First-principles data

Q: What does r²SCAN give for In3Ag2Ba8 [#65]?
A: The average net Bader charge per Ba atom is 1.01 e, the average net Bader charge per Ag atom is -1.57 e and the average net Bader charge per In atom is -1.64 e.

Q: What does r2SCAN+U give for FeLuNaO3 [#63]?
A: The V/N is 15.6 Å³/atom.

Q: What does r²SCAN give for mawsonite (SnFe2Cu6S8)?
A: The T_MFA is 1470 K, the Weiss temperature is -1810 K and the bandwidth of the spin-wave dispersion is 179 meV.

Q: What does HSE give for In on Al's site in amorphous Zr2Al2O7 (mean over sites) (remark: this method failed its lab check; a learned potential made the glass; the carrier often lies away from the defect)?
A: The trap level E_t − E_v (+/0) is 0.81 eV and the trap depth E_c − E_t (+/0) is 4.46 eV.

Q: What does r²SCAN give for RhK6F12 [#2]?
A: The V/N is 18.5 Å³/atom.

Task: estimate the r²SCAN result for Co9WTa2 [#123].
Answer: real part of the dielectric constant at a wavelength of 633 nm 15 and absorptive part ε_2 of the complex permittivity for 633 nm light 48

Q: What does r²SCAN give for the 119Sn Mössbauer spectrum of CaPdSn4 [Cmmm]?
A: The average isomer shift relative to CaSnO3 or SnO2 is 2.30 mm/s.

Task: estimate the DFT-LDA result for the (110) facet of HgAg2GeS2Te2 [#42] (15.0 Å thick film).
Answer: surface electron affinity (EA) 4.65 eV